With r²SCAN+rVV10, we obtain for Zr₂MgRb₂Te₆ (C2/m, monoclinic) a mean Bader charge (Rb) of 0.79 e, a mean Bader charge (Mg) of 1.65 e, a mean Bader charge (Zr) of 1.86 e and a mean Bader charge (Te) of -1.16 e.
With r²SCAN, we obtain for IrRh₃La₂Si₄ (P4̄m2, tetragonal) a shear modulus of 89.1 GPa, a Young's modulus of 219 GPa, a Poisson ratio of 0.23, a density of 8.39 g/cm³, a hydrostatic bulk modulus of 131 GPa and a universal anisotropy index of 0.64.
With r²SCAN, we obtain for ScFeZn11 (C2/m) an elastic constant (C44) of 75.6 GPa, an elastic constant (C55) of 55.2 GPa, an elastic constant (C66) of 47.2 GPa, an elastic constant (C15) of -1.1 GPa, an elastic constant (C25) of -3.0 GPa and an elastic constant (C35) of 7.7 GPa.
Calculations on CoMn₂B₂ (Cmmm, orthorhombic) with r²SCAN + spin-orbit coupling yield a magnetic anisotropy constant of 1.13 MJ/m³, a magnetic anisotropy energy of 0.11 meV per magnetic atom, a magnetic anisotropy field of 1.6 T, a magnetic hardness parameter of 0.68, a bound on the energy product of 617 kJ/m³ and a spin magnetisation of 1.76 T.